Simulation summary

With r²SCAN+rVV10, we obtain for CrIBr2 in C2/m (remark: the magnetic order is undecided) a magnetic moment per atom of 0.75 Bohr magnetons per atom.

With r²SCAN+rVV10, we obtain for TaSi$_{2}$ in Cmcm a magnetic moment per atom of 0.00 Bohr magnetons per atom.